Crystal  Symmetry  Theory  Calculated band gap [eV]
Cs₂SiTe₄  C2/m  r2SCAN+rVV10  1.53
GaMgPdZr  F4̄3m  HSEsol+SOC  0.00